Formula & Space group & Method & E_above_hull [meV/atom] & Cohesive energy of the solid [eV/atom] & ρ [g/cm³] \\
\hline
CsRb2Ga9 & I-4m2 & r2SCAN & 4 & 2.53 & 5.13 \\
BrCa$_{3}$H$_{5}$ & Cmcm & r2SCAN & 21 & 3.08 & 2.68 \\